Simulation summary

DFT (LDA) gives tetragonal PtPd$_{2}$Ta (P4/mmm) a cell volume V (4 atoms) of 59.25 Å³. DFT (r2SCAN) gives trigonal PtAgNaH$_{6}$ (P312) a cell volume V (9 atoms) of 102.4 Å³. PET-OMat-S (machine-learned potential) predicts that Cu2CoGeO5 (C2/m) has a cell volume V of 442.1 Å³, a number of formula units Z of 4 and a volume per atom of 12.28 Å³. r2SCAN+rVV10 gives orthorhombic SiC (Amm2) a cell volume V of 174.0 Å³ and a number of atoms in the cell of 16. PET-OMAD-S (machine-learned potential) predicts that monoclinic Ag$_{2}$B$_{2}$TeS$_{2}$Se (C2) has a cell volume V of 285.9 Å³, a number of formula units Z of 2 and a volume per atom of 17.87 Å³. hybrid DFT (HSE06) gives orthorhombic Al$_{2}$GaPSb$_{2}$ (Imm2) a cell volume V (Z = 2) of 312.2 Å³ and a volume per atom of 26.01 Å³. DFT (r2SCAN) predicts that monoclinic MoTl$_{3}$F$_{6}$ (C2/m) has a cell volume V of 381.4 Å³ and a number of formula units Z of 2. DFT (r2SCAN) gives orthorhombic Fe$_{3}$MnCs$_{2}$As$_{4}$ (C222) a cell volume V of 499.2 Å³, a number of atoms in the cell of 20 and a volume per atom of 24.96 Å³. MACE-MPA-0 (machine-learned potential) gives monoclinic TiY$_{2}$CaP$_{4}$ (P2/m) a cell volume V of 168.7 Å³ and a number of atoms in the cell of 8. DFT (PBE) gives tetragonal CuPbOF (P4/nmm) a cell volume V of 115.5 Å³ and a number of formula units Z of 2. DFT (r2SCAN) predicts that rhombohedral Al$_{4}$CdAs$_{4}$Se (R3m) has a cell volume V (hexagonal axes) of 715.5 Å³ and a number of formula units Z of 3. DFT (r2SCAN) predicts that tetragonal Cu$_{3}$GeS$_{4}$ (I-42m) has a cell volume V of 287.4 Å³ and a number of atoms in the cell of 16. rev-vdW-DF2 gives CdHg4S5 (I-4m2) a cell volume V of 533.1 Å³, a number of formula units Z of 2 and a volume per atom of 26.66 Å³. DFT (r2SCAN) gives monoclinic FeKSe$_{2}$ (C2/c) a cell volume V of 449.4 Å³, a number of atoms in the cell of 16 and a volume per atom of 28.09 Å³. DFT (r2SCAN) predicts that tetragonal TaSiAs (P4/nmm) has a cell volume V (6 atoms) of 96.66 Å³ and a volume per atom of 16.11 Å³. r2SCAN+U gives triclinic Fe$_{11}$O$_{12}$ (P-1) a cell volume V (Z = 1) of 237.6 Å³.